According to PBEsol, with HSE06's band energies, orthorhombic Sc₂TeSe₂ (Immm, No. 71) has a hole momentum relaxation time of 44 fs, a μp along the axis of maximum hole mobility, from full matrix elements of 440 cm² V⁻¹ s⁻¹, a magnitude of the Seebeck coefficient at a hole concentration of 10¹⁸ cm⁻³ in that model of 280 uV/K, a density of states effective mass m*d of holes from HSE06 bands of 0.26 m0, a μ(m*_DOS/m0)^(3/2) for electrons of 110 cm² V⁻¹ s⁻¹ and a hole weighted mobility μw (mobility × DOS mass^(3/2)) of 40 cm² V⁻¹ s⁻¹.